DFT results

DFT (PBE) predicts that PbTiCSn [P3m1] has a cell volume of 85.90 Å³ and a number of formula units Z of 1.